Q: What does r2SCAN+rVV10 give for Th2SrN2F4 in I4/mmm?
A: The unit cell volume is 285.8 Å³ and the number of atoms in the cell is 18.